cubic SrCaFeSnO6 (F-43m)
functional: r2SCAN+U
plasma frequency: 2.04 eV
vF,rms: 3.65 ×10⁵ m/s
ρ0λ product: 48.2 ×10⁻¹⁶ Ω m²
current spin polarization: 100 %

tetragonal FeAuAl2 (P4/mmm)
functional: r²SCAN
plasma frequency: 4.97 eV
vF,rms: 7.36 ×10⁵ m/s
ρ0λ product: 15.7 ×10⁻¹⁶ Ω m²
lowest Drude plasma frequency: 3.85 eV
ħω_p (max): 5.44 eV
ρ × λ (best axis): 13.4 ×10⁻¹⁶ Ω m²

orthorhombic PdAg2Au3 (Fddd)
functional: r²SCAN
plasma frequency: 6.51 eV
vF,rms: 10.1 ×10⁵ m/s
ρ0λ product: 12.1 ×10⁻¹⁶ Ω m²
lowest Drude plasma frequency: 6.11 eV
ħω_p (max): 7.00 eV
ρ × λ (best axis): 10.8 ×10⁻¹⁶ Ω m²

orthorhombic Hf3Ti2Rh3 (Immm)
functional: r²SCAN
plasma frequency: 3.24 eV
vF,rms: 3.68 ×10⁵ m/s
ρ0λ product: 19.2 ×10⁻¹⁶ Ω m²
lowest Drude plasma frequency: 2.11 eV
ħω_p (max): 4.36 eV
ρ × λ (best axis): 11.4 ×10⁻¹⁶ Ω m²

Zr2MnOs3 (R-3m)
functional: r²SCAN
plasma frequency: 3.41 eV
vF,rms: 3.28 ×10⁵ m/s
ρ0λ product: 15.2 ×10⁻¹⁶ Ω m²
lowest Drude plasma frequency: 3.30 eV
ħω_p (max): 3.47 eV
ρ × λ (best axis): 15.2 ×10⁻¹⁶ Ω m²

orthorhombic La3PtZn3 (Imm2)
functional: r²SCAN
plasma frequency: 2.77 eV
vF,rms: 2.81 ×10⁵ m/s
ρ0λ product: 19.6 ×10⁻¹⁶ Ω m²
lowest Drude plasma frequency: 2.18 eV
ħω_p (max): 3.09 eV
ρ × λ (best axis): 15.4 ×10⁻¹⁶ Ω m²

tetragonal YSnOSe2 (P4/nmm)
functional: r2SCAN+rVV10
plasma frequency: 4.17 eV
vF,rms: 11.1 ×10⁵ m/s
ρ0λ product: 31.6 ×10⁻¹⁶ Ω m²
lowest Drude plasma frequency: 0.22 eV
ħω_p (max): 5.10 eV
ρ × λ (best axis): 21.1 ×10⁻¹⁶ Ω m²

monoclinic Np2Tc3Ge4 (P21/c)
functional: r²SCAN
plasma frequency: 1.56 eV
vF,rms: 1.73 ×10⁵ m/s
ρ0λ product: 38.3 ×10⁻¹⁶ Ω m²
lowest Drude plasma frequency: 1.35 eV
ħω_p (max): 1.75 eV
ρ × λ (best axis): 34.1 ×10⁻¹⁶ Ω m²

Ti3ZnN (Cmcm)
functional: r²SCAN
plasma frequency: 3.22 eV
vF,rms: 2.83 ×10⁵ m/s
ρ0λ product: 14.3 ×10⁻¹⁶ Ω m²
lowest Drude plasma frequency: 1.67 eV
ħω_p (max): 4.49 eV
ρ × λ (best axis): 7.98 ×10⁻¹⁶ Ω m²

tetragonal La6FeIn2 (I4/mmm)
functional: r²SCAN
plasma frequency: 2.52 eV
vF,rms: 3.15 ×10⁵ m/s
ρ0λ product: 26.0 ×10⁻¹⁶ Ω m²
lowest Drude plasma frequency: 2.02 eV
ħω_p (max): 2.74 eV
ρ × λ (best axis): 22.9 ×10⁻¹⁶ Ω m²

orthorhombic Sc2SnO (Pnma)
functional: r²SCAN
plasma frequency: 2.41 eV
vF,rms: 3.12 ×10⁵ m/s
ρ0λ product: 32.6 ×10⁻¹⁶ Ω m²
lowest Drude plasma frequency: 1.37 eV
ħω_p (max): 3.59 eV
ρ × λ (best axis): 18.6 ×10⁻¹⁶ Ω m²

CrTeSe4 (C2/m)
functional: r2SCAN+rVV10
plasma frequency: 0.51 eV
vF,rms: 1.39 ×10⁵ m/s
ρ0λ product: 298 ×10⁻¹⁶ Ω m²
lowest Drude plasma frequency: 0.39 eV
ħω_p (max): 0.65 eV
ρ × λ (best axis): 210 ×10⁻¹⁶ Ω m²

Sc3Ag9Zn2 (Immm)
functional: r²SCAN
plasma frequency: 4.24 eV
vF,rms: 4.60 ×10⁵ m/s
ρ0λ product: 14.0 ×10⁻¹⁶ Ω m²
lowest Drude plasma frequency: 3.83 eV
ħω_p (max): 4.80 eV
ρ × λ (best axis): 10.3 ×10⁻¹⁶ Ω m²

tetragonal NbZnGa2 (P4/mmm)
functional: r²SCAN
plasma frequency: 6.02 eV
vF,rms: 7.17 ×10⁵ m/s
ρ0λ product: 10.9 ×10⁻¹⁶ Ω m²
lowest Drude plasma frequency: 5.91 eV
ħω_p (max): 6.08 eV
ρ × λ (best axis): 10.4 ×10⁻¹⁶ Ω m²

hexagonal Ca2MgCu3 (P63/mmc)
functional: r²SCAN
plasma frequency: 4.85 eV
vF,rms: 5.47 ×10⁵ m/s
ρ0λ product: 12.9 ×10⁻¹⁶ Ω m²
lowest Drude plasma frequency: 4.84 eV
ħω_p (max): 4.85 eV
ρ × λ (best axis): 12.8 ×10⁻¹⁶ Ω m²

Y3Mg3AgGa2 (P-62m)
functional: r²SCAN
plasma frequency: 3.13 eV
vF,rms: 4.58 ×10⁵ m/s
ρ0λ product: 25.3 ×10⁻¹⁶ Ω m²
lowest Drude plasma frequency: 1.93 eV
ħω_p (max): 4.69 eV
ρ × λ (best axis): 11.1 ×10⁻¹⁶ Ω m²